Calculations on rhombohedral Fe2O3 (R-3c) with HSE06 (remark: doubtful) yield a theoretical band-gap energy of 2.12 eV. In the lab, it shows a band gap of 2.2 eV (α, pure). Calculations on cubic Cu4AgNb (F-43m) with HSE06 yield a theoretical band-gap energy of 0.00 eV. Calculations on hexagonal Ag5Sr (P6/mmm) (in the unit cell of SrMg5) with LDA yield a theoretical band-gap energy of 0.00 eV. Calculations on triclinic C7H13Cl2N3OPt (P-1) with HSE06 yield a theoretical band-gap energy of 4.18 eV. With HSE06, we obtain for Sr3ZnRu2O9 (P-3m1) a theoretical band-gap energy of 2.63 eV. Calculations on cubic AuPdZr2 (Fm-3m) with HSE12s yield a theoretical band-gap energy of 0.00 eV. Calculations on Zn2GeS4 (I-42m) with B3LYP yield a theoretical band-gap energy of 3.58 eV. With r2SCAN, we obtain for orthorhombic GaAu6Ag5 (Immm) a theoretical band-gap energy of 0.00 eV. Calculations on monoclinic AlKS2 (C2/c) with HSE06 yield a theoretical band-gap energy of 4.59 eV. Calculations on rhombohedral AgNCO (R3m) with HSE06 yield a theoretical band-gap energy of 3.40 eV. With HSEsol, we obtain for rhombohedral Y2O3 (R-3c) a theoretical band-gap energy of 6.00 eV. In experiments on Y2O3 (cubic, Ia-3), the band gap is 5.6 eV. Calculations on orthorhombic WMoHfN3 (Imm2) (at 7.5 GPa) with HSEsol yield a theoretical band-gap energy of 0.00 eV.